DFT results

HSE06 gives wurtzite aluminium nitride (-2.25% [112̄0] uniaxial strain, lateral dimensions fixed) a computed direct gap Eg,dir of 5.813 eV. When unstrained AlN (2H, P63mc) is measured, the band gap is 6.2 eV (300 K).

r2SCAN+rVV10 gives LiBiS₂ in C2/m, No. 12 (remark: without LO-TO splitting) a highest phonon wavenumber at q = 0 (without LO–TO splitting) of 288 1/cm.

the learned potential PET-OMATPES predicts that SrMn₃O₄ in I4̄2m, No. 121 has an energy above the crystal of the most stable alternative structure found, with both relaxed and evaluated by a machine-learned potential of -40 meV/atom.

HSE06 predicts that Mg(BF4)2 in P-3m1 has a computed minimum direct band gap of 10.58 eV.

r2SCAN predicts that NaFe₄Al₈ in I4/mmm, No. 139 has a maximum on-site magnetic moment of 2.11 Bohr magnetons, a saturation magnetization of 0.48 T, an abs(P(EF)) of 21 % and an E(lowest non-FM order) − E(FM) of 24.1 meV per magnetic atom.

PBE gives NaF (sodium fluoride) in P6₃/mmc, No. 194 a ρ of 2.22 g/cm^3 and a cohesive energy (E_coh) of 3.80 eV per atom. When NaF (Fm-3m) is measured, the density is 2.79 g/cm³ (293 K) and the cohesive energy is 761 kJ/mol (heats of formation).

PBEsol gives NaInSe₂ in R3̄m, No. 166 a computed VBM–CBM gap of 1.01 eV.

r2SCAN+rVV10 gives Cs₂LiRhCl₆ in Fm3̄m, No. 225 a ρ of 3.91 g/cm^3 and a cohesive energy (E_coh) of 3.46 eV per atom.

PBE+D3(BJ) gives a freestanding sheet of ordered Ga₀.₅Al₀.₅Te in P3m1, No. 156 (3L) a cleaving energy of 0.30 J/m2.

PBEsol gives Ti₃SnC in Pm3̄m, No. 221 (wavelength: 450, thickness: 10) a minimum principal-axis plasma energy ħω_p,min of 1.94 eV, an optical reflectivity at a wavelength of 450 nm of 51 %, a plasmonic quality factor −ε1/ε2 at 450 nm of 0.00, a CIE 1976 lightness (L*) of 74, an a* value of 7 and a b* value of -3.

r2SCAN+U gives Fe₂Cr₂O₉ in C2/m, No. 12 a ρ of 2.26 g/cm^3.

PBE predicts that KGaSe2 in I4/mcm (no spin) has a ρ of 4.02 g/cm^3 and a cohesive energy (E_coh) of 3.12 eV per atom.

r2SCAN predicts that KCu₄Cl₅ in P2₁, No. 4 (non-spin-polarized) has a ρ of 3.58 g/cm^3 and a cohesive energy (E_coh) of 3.17 eV per atom.

DD-r2SCANH with spin-orbit coupling predicts that CsBrF in I4/mmm has a computed VBM–CBM gap of 5.57 eV.

LDA predicts that a freestanding sheet of TlI (thallous iodide) in Cmcm, No. 63 (3L) has a cleaving energy of 0.39 J/m2.

PBEsol with the coupling to phonons gives RbHg₂ in Imma, No. 74 a γ of 6.56 mJ/(mol K²).